DFT results

* Ti$_3$Si$_4$ (Cmcm): r²SCAN unit-cell volume (Z = 4) 409.6 Å³
* Ge$_2$ZrTiO$_6$ (I4mm): r²SCAN volume of the conventional unit cell 268.2 Å³, number of formula units Z 2, volume per atom 13.41 Å³
* KCu$_3$Ni$_3$Ga(P$_2$O$_7$)$_4$ (P1): r²SCAN+U unit cell volume (Z = 1) 482.7 Å³, volume per atom 10.97 Å³
* CsCl-type SrO: r²SCAN cell volume V (Z = 1) 29.88 Å³, volume per atom 14.94 Å³
* ZrTaCrC (P$\bar{6}$m2): BEEF-vdW unit cell volume 117.2 Å³, number of atoms in the cell 8, volume per atom 14.64 Å³
* ZrRuCoGa (F-43m): GGA-PBEsol cell volume 228.0 Å³, number of atoms in the cell 16
* In$_2$Se$_3$ (Cm): r²SCAN+D3(BJ) volume of the conventional unit cell 260.6 Å³, number of formula units Z 2
* A15 Mo$_3$Al: EAM (force field) unit cell volume 131.8 Å³, number of atoms in the cell 8
* Au$_3$Cu (Pm$\bar{3}$m): HISS volume of the unit cell 64.98 Å³, number of atoms in the cell 4
* BaSn(PO$_4$)$_2$ (C2/m): HSE volume of the conventional unit cell (24 atoms) 345.1 Å³
* AlRhPdZn (Imm2): HISS volume of the conventional unit cell (8 atoms) 107.8 Å³
* Ti$_6$Ga$_2$N (I4/mmm): HSE unit cell volume (18 atoms) 264.1 Å³
* Cu$_3$InS$_6$ (Cmmm): GGA-PBEsol cell volume V 355.5 Å³, number of formula units Z 2
* K$_2$PbZrTe$_4$ (P2/m): r²SCAN+rVV10 cell volume V 277.5 Å³, number of formula units Z 1
* CaCu$_2$C$_2$ (Fddd): r²SCAN cell volume V 494.7 Å³, number of atoms in the cell 40
* PdAu5Cu4 (Cmmm): vdW-DF3-opt2 volume of the unit cell (20 atoms) 296.9 Å³, volume per atom 14.85 Å³
* monoclinic NdCu2O4 (C2/c, monoclinic): GGA-PBE unit cell volume (28 atoms) 334.9 Å³
* MgY2Ag (P4/mmm): r²SCAN+SOC unit cell volume 102.4 Å³, number of atoms in the cell 4
* LiAgMgCl$_4$ (Imma): r²SCAN unit-cell volume (Z = 4) 616.8 Å³
* SnSi$_2$ (P6/mmm): GGA-PBE cell volume (Z = 1) 62.28 Å³
* ordered Zr$_{0.5}$Ti$_{0.5}$O$_2$ (P2/c): HSE volume of the conventional unit cell 152.9 Å³, number of atoms in the cell 12
* RbCe$_2$S$_6$ (Immm): r²SCAN+rVV10 unit cell volume 466.7 Å³, number of atoms in the cell 18
* TiRe3S6Te2 (P3m1): rVV10 unit-cell volume 245.2 Å³, number of atoms in the cell 12
* TaW4GeSi9 (I4mm): GGA-PBE unit cell volume 421.6 Å³, number of formula units Z 2